DFT results

MnSnN2 (Pna21, orthorhombic) | r²SCAN+rVV10 | shear modulus: 50 GPa | Young's modulus: 133 GPa